Calculated properties

crystal	space group	functional	remark	result
tetragonal LiFeP	P4/nmm	r2SCAN	-	maximum on-site magnetic moment 2.39 μ_B; magnetization 0.00 T; magnitude of the spin polarisation of the Fermi-level density of states 0.00 %; magnetic energy difference ΔE = E_other − EFM (lowest-energy other order) -166 meV per magnetic atom
monoclinic Fe9Co2	C2/m	r2SCAN	-	maximum on-site magnetic moment 2.84 μ_B; magnetization 2.52 T; magnitude of the spin polarisation of the Fermi-level density of states 50 %; magnetic energy difference ΔE = E_other − EFM (lowest-energy other order) 129 meV per magnetic atom
HfFeCu2	P1	r2SCAN	the magnetic order is undecided	maximum on-site magnetic moment 2.52 μ_B; magnetization 0.39 T; magnitude of the spin polarisation of the Fermi-level density of states 2 %; magnetic energy difference ΔE = E_other − EFM (lowest-energy other order) 0.0 meV per magnetic atom
triclinic CaTi4O8	P-1	r²SCAN+U	-	maximum on-site magnetic moment 0.65 μ_B; magnetization 0.00 T; magnetic energy difference ΔE = E_other − EFM (lowest-energy other order) -3 meV per magnetic atom